First-principles data

Zr6PdC4 in Cmcm, #63 by DFT (r2SCAN) → mean Bader basin volume (Zr) 13.4 Å³, mean Bader basin volume (Pd) 26.5 Å³, mean Bader basin volume (C) 15.1 Å³
ThRh2 in P6_3/mmc, #194 by r²SCAN+SOC (remark: The undoped crystal's own electrons and holes change the coefficient by 10 μV/K or more up to 10²¹ per cm³ at 300 K, up to 10²¹ at 600 K and up to 10²¹ at 900 K, and the second set's often at heavier doping and lower temperature too. Those values, of which some even have their sign reversed, hang on the overlap, and on giving electrons and holes the same relaxation time. HSE06 gives these bands no gap) → undoped Seebeck coefficient (a, 300 K) 0 μV/K, undoped Seebeck coefficient (a, 600 K) 0 μV/K, undoped Seebeck coefficient (a, 900 K) -6 μV/K, undoped Seebeck coefficient (c, 300 K) -21 μV/K, undoped Seebeck coefficient (c, 600 K) -20 μV/K, undoped Seebeck coefficient (c, 900 K) -6 μV/K
BiInO2S in P4mm, #99 by r²SCAN+D3(BJ) → lowest optical phonon at the zone centre (negative if imaginary) 72.97 cm⁻¹, mean electronic relative permittivity 6.306, long-wavelength refractive index (mean over directions) 2.511, birefringence (extraordinary less ordinary index) -0.217
Zr6MnSi2 in P-62m, #189 by DFT (r2SCAN) → mean spins with what they induce (Mn) 2.18 μB
Ca3Mg8Zn3 in Immm, #71 by DFT (r2SCAN) → width of hyperbolic range 0.00 eV, mean interband ε2 from 800 to 2500 nm 49
Sr2ZnP2 in Ibam, #72, lithium replacing zinc, defect formation energy minimized over growth conditions by r²SCAN+rVV10 with HSE06 band edges → formation energy with Fermi level at valence band top (charge 0) 0.65 eV, formation energy with Fermi level at valence band top (charge -1) 0.67 eV
Ag2ZnGa in Fm-3m, #225 by DFT (r2SCAN) → volume 16.1 Å³ per atom
Si(111) covered by Ba2ZnAs2(110) by r²SCAN+rVV10 with HSE06 band edges → valence offset (film less substrate) 0.230 eV, conduction offset (film less substrate) 0.231 eV
distrontium zinc disilicate in P-42_1m, #113 by hybrid DFT (HSE06) → computed band gap 5.81 eV
CIN in R3m by rVV10 → computed smallest direct gap 4.129 eV
ThPa3O8 in R-3m, #166 by DFT (r2SCAN) → mean interband ε2 from 800 to 2500 nm 8.8
Gd3ZnAlS7 in P63 by DFT (r2SCAN) → density 5.09 g/cm³, energy above competing phases 41 meV/atom, cohesive energy 5.03 eV/atom
Fe2CoSn in F-43m, #216 by DFT (r2SCAN) → plasma frequency 6.17 eV, rms Fermi velocity 4.53 ×10⁵ m/s, resistivity times mean free path 8.91 ×10⁻¹⁶ Ω m², spin polarisation of current 79 %
U3Tl2Po6 in C2/m, #12 by r²SCAN+rVV10 → mean Bader basin volume (U) 25.1 Å³, mean Bader basin volume (Tl) 33.0 Å³, mean Bader basin volume (Po) 48.1 Å³
WRh2 in Cmcm, #63 by DFT (r2SCAN) → formation energy -0.22 eV per atom
LaCrF7 in P2_1/c, #14 by r²SCAN+U → energy above hull 0.0 meV/atom, density 3.97 g/cm³
vanadium monoboride in Pnma, #62 by hybrid DFT (HSE06) (remark: without LO-TO splitting) → highest zone-center phonon 803 cm⁻¹
Sn(100) coating on Zr-terminated SrZrO3(101) by r²SCAN+rVV10 → spacing 2.68 Å
PuHBr4 in P-1, #2 by r²SCAN+rVV10 → volume 30.5 Å³ per atom
SrCoRhO6 in P1, #1 by r²SCAN+U → energy above hull 84 meV/atom, density 4.90 g/cm³
YMg5Rh (010) surface in Cmcm, #63, 2 Mg termination above Y and, on the other side, 2 Mg termination above 2 Mg and Y by DFT (r2SCAN) → mean surface energy 0.94 J/m², mean tensile surface stress averaged over directions 0.9 N/m
Co5Ga4Al in P4/mmm, (110) surface, 4.0 Å film by DFT (r2SCAN) → magnetic moment 0.68 μB per atom
AgScGeO4 in I-4, #82, same cell size and shape as AgAlGeO4 by DFT (r2SCAN) → lowest optical phonon at the zone centre (negative if imaginary) 51.42 cm⁻¹, mean electronic relative permittivity 3.476, long-wavelength refractive index (mean over directions) 1.864, birefringence (extraordinary less ordinary index) -0.047
Mg4RhPtSi2 in P-6m2, #187 by PBEsol+SOC → highest phonon energy 51 meV